Computed values

crystal	space group	method	result
Na$_{4}$CoPd$_{3}$O$_{8}$	C2/m, No. 12	r²SCAN+U shifted to the HSE06 gap	long-wavelength index of refraction 2.63; ion-clamped dielectric constant 6.93; 589 nm refractive index 3.11; birefringence in the long-wavelength limit 0.767; birefringence at 589 nm 1.254; threshold energy for direct absorption of 1 per micrometer 1.71 eV
CsLi$_{2}$Ca$_{2}$Br$_{7}$	I4/mmm, No. 139	r²SCAN+rVV10 shifted to the HSE06 gap	long-wavelength index of refraction 1.77; ion-clamped dielectric constant 3.15; 589 nm refractive index 1.81; birefringence in the long-wavelength limit 0.001; birefringence at 589 nm 0.000; Abbe's number 35
C$_{8}$H$_{15}$B$_{9}$O$_{2}$Ru	P2$_{1}$, No. 4	r²SCAN+rVV10 shifted to the HSE06 gap	long-wavelength index of refraction 1.90; ion-clamped dielectric constant 3.60; 589 nm refractive index 1.94; birefringence in the long-wavelength limit 0.131; birefringence at 589 nm 0.140; Abbe's number 28
ordered Rb$_{0.5}$K$_{0.5}$InCl$_{4}$	I-4, No. 82	r²SCAN+rVV10 shifted to the HSE06 gap	long-wavelength index of refraction 1.67; ion-clamped dielectric constant 2.80; 589 nm refractive index 1.70; birefringence in the long-wavelength limit 0.013; birefringence at 589 nm 0.014; Abbe's number 38
CuAsS2	R-3	r²SCAN shifted to the HSE06 gap	long-wavelength index of refraction 2.78; ion-clamped dielectric constant 7.71; 589 nm refractive index 3.14; birefringence in the long-wavelength limit 0.420; birefringence at 589 nm 0.627; threshold energy for direct absorption of 1 per micrometer 2.03 eV
Li6Ge2O7	P21/c	r²SCAN shifted to the HSE06 gap	long-wavelength index of refraction 1.66; ion-clamped dielectric constant 2.75; 589 nm refractive index 1.68; birefringence in the long-wavelength limit 0.010; birefringence at 589 nm 0.011; Abbe's number 54
SrZnPoO	P6$_{3}$mc, No. 186	r²SCAN shifted to the HSE06 gap	long-wavelength index of refraction 2.54; ion-clamped dielectric constant 6.46; 589 nm refractive index 2.81; birefringence in the long-wavelength limit 0.315; birefringence at 589 nm 0.507; threshold energy for direct absorption of 1 per micrometer 1.66 eV
CuH$_{2}$P$_{2}$O$_{7}$	C2/c, No. 15	r²SCAN+rVV10 shifted to the HSE06 gap	long-wavelength index of refraction 1.62; ion-clamped dielectric constant 2.64; 589 nm refractive index 1.64; birefringence in the long-wavelength limit 0.029; birefringence at 589 nm 0.030; Abbe's number 56
C$_{20}$H$_{24}$Cl$_{4}$N$_{6}$Zn$_{2}$	P-1, No. 2	r²SCAN+rVV10 shifted to the HSE06 gap	long-wavelength index of refraction 1.74; ion-clamped dielectric constant 3.02; 589 nm refractive index 1.79; birefringence in the long-wavelength limit 0.240; birefringence at 589 nm 0.294; Abbe's number 19
KLiY2Se4	Cmcm	r²SCAN+rVV10 shifted to the HSE06 gap	long-wavelength index of refraction 2.36; ion-clamped dielectric constant 5.58; 589 nm refractive index 2.53; birefringence in the long-wavelength limit 0.048; birefringence at 589 nm 0.071; threshold energy for direct absorption of 1 per micrometer 2.78 eV
CaInF3	R3m	r²SCAN shifted to the HSE06 gap	long-wavelength index of refraction 1.77; ion-clamped dielectric constant 3.13; 589 nm refractive index 1.83; birefringence in the long-wavelength limit 0.005; birefringence at 589 nm 0.011; Abbe's number 17
ScSbO4	Cmmm	r²SCAN shifted to the HSE06 gap	long-wavelength index of refraction 1.95; ion-clamped dielectric constant 3.81; 589 nm refractive index 1.99; birefringence in the long-wavelength limit 0.140; birefringence at 589 nm 0.144; Abbe's number 38
AcBiSnO$_{6}$	P-31c, No. 163	r²SCAN shifted to the HSE06 gap	long-wavelength index of refraction 1.96; ion-clamped dielectric constant 3.85; 589 nm refractive index 2.01; birefringence in the long-wavelength limit 0.046; birefringence at 589 nm 0.050; Abbe's number 24
Na3Sr3SbAs2	P-62m	r²SCAN+rVV10 shifted to the HSE06 gap	long-wavelength index of refraction 2.79; ion-clamped dielectric constant 7.76; 589 nm refractive index 3.43; birefringence in the long-wavelength limit 0.032; birefringence at 589 nm 0.017; threshold energy for direct absorption of 1 per micrometer 1.83 eV
Cs4FeSbCl12	P4/mmm	r²SCAN+U+rVV10 shifted to the HSE06 gap	long-wavelength index of refraction 1.83; ion-clamped dielectric constant 3.34; 589 nm refractive index 1.97; birefringence in the long-wavelength limit 0.018; birefringence at 589 nm 0.023; threshold energy for direct absorption of 1 per micrometer 2.03 eV
CsRbRuF$_{6}$	P312, No. 149	r²SCAN shifted to the HSE06 gap	long-wavelength index of refraction 1.46; ion-clamped dielectric constant 2.13; 589 nm refractive index 1.47; birefringence in the long-wavelength limit 0.013; birefringence at 589 nm 0.014; threshold energy for direct absorption of 1 per micrometer 6.09 eV